Simulation summary

When Tc7MoZr3Sc (space group Cm, No. 8) is calculated with r2SCAN, the unit cell volume (Z = 2) is 410.6 Å³.
When AuAgN4Te2 (space group P-1, No. 2) is calculated with HSE06+D3, the unit cell volume (8 atoms) is 224.9 Å³.
We ran r2SCAN on Hf2Al (space group P63/mmc) and found that its unit cell volume (6 atoms) is 118.3 Å³.
We ran PBE+U on Ge2VO4 (space group P42/mbc, No. 135) and found that its unit cell volume (Z = 4) is 393.1 Å³ and its volume per atom is 14.04 Å³.
We ran HSE06 on Sc2S2Se (space group Immm, No. 71) and found that its unit cell volume (10 atoms) is 228.0 Å³.
We ran PBEsol on ScTaSbP (space group P63mc) and found that its unit cell volume is 154.0 Å³ and its number of atoms in the cell is 8.
When Ta4Mo (space group I4/m) is calculated with r2SCAN+D3(BJ), the unit cell volume (Z = 2) is 172.9 Å³ and the volume per atom is 17.29 Å³.
When Zn13Co (space group C2/m, No. 12) is calculated with r2SCAN, the unit cell volume is 386.7 Å³, the number of atoms in the cell is 28 and the volume per atom is 13.81 Å³.
When Au3PS3 (space group R3c, No. 161) is calculated with PET-MAD-S 1.6 (machine-learned potential), the unit cell volume (hexagonal axes) is 919.9 Å³ and the number of formula units Z is 6.
We ran r2SCAN+rVV10 on Rb4GeTcS6 (space group P1, No. 1) and found that its unit cell volume is 360.2 Å³ and its number of formula units Z is 1.
When Cu3Ni3Ru3Nb2Ta (space group P-1, No. 2) is calculated with r2SCAN, the unit cell volume is 158.3 Å³ and the number of formula units Z is 1.
When ZrAuHg4 (space group P6/mmm) is calculated with OFR2, the unit cell volume (Z = 1) is 123.8 Å³ and the volume per atom is 20.64 Å³.